- rhombohedral Bi₂TlRbS₄ (R3̄m, rhombohedral): r2SCAN, averaged at 300 K direction-averaged hole mass 1.38 m0
- cubic AlSr₂AsO₆ (Fm3̄m, cubic): a calculation of effective masses (r2SCAN on HSE06's structure, without spin-orbit coupling) direction-averaged hole mass 1.71 m0, conduction-band density of states effective mass 0.31 m0, lightest principal electron mass 0.32 m0, effective electron mass m_n* in the direction of largest mass 0.32 m0, energy separation to the next conduction band at the CBM 3.96 eV, DOS effective mass m_d* for holes 4.69 m0
- SiAsCl (Pnnm): r2SCAN+D4, averaged at 300 K direction-averaged hole mass 0.41 m0
- cubic InAgRb₂Br₆ (Fm3̄m, cubic): r2SCAN+rVV10, averaged at 300 K direction-averaged hole mass 0.62 m0
- rhombohedral InMg₂SbO₆ (R3, rhombohedral): r2SCAN, averaged at 300 K direction-averaged hole mass 4.04 m0
- monoclinic CsSbO₂ (C2/c, monoclinic): a calculation of effective masses (r2SCAN on HSE06's structure, without spin-orbit coupling) direction-averaged hole mass 3.13 m0, conduction-band density of states effective mass 1.53 m0, lightest principal electron mass 0.777 m0, effective electron mass m_n* in the direction of largest mass 1.342 m0, energy separation to the next conduction band at the CBM 0.99 eV, DOS effective mass m_d* for holes 7.875 m0
- anti-Ruddlesden–Popper Ba₄As₂O: a calculation of effective masses (r2SCAN on HSE06's structure, without spin-orbit coupling) direction-averaged hole mass 0.47 m0, conduction-band density of states effective mass 0.34 m0, lightest principal electron mass 0.23 m0, effective electron mass m_n* in the direction of largest mass 0.85 m0, energy separation to the next conduction band at the CBM 0.62 eV, DOS effective mass m_d* for holes 1.00 m0
- hexagonal InTlSeS (P6₃/mmc, hexagonal): r2SCAN+rVV10, averaged at 300 K direction-averaged hole mass 0.36 m0